First-principles data

When Hf2Al (Amm2) is calculated with r2SCAN+D3(BJ), the cell volume V (12 atoms) is 239.4 Å³.